First-principles data

## rhombohedral Nd$_{2}$Ho$_{2}$Ir$_{3}$ (R$\bar{3}$m)
Meep, on r²SCAN results
image contrast of the mask's dense lines: 92.6 %
reticle-induced offset in best focus between two pitches: 9.0 nm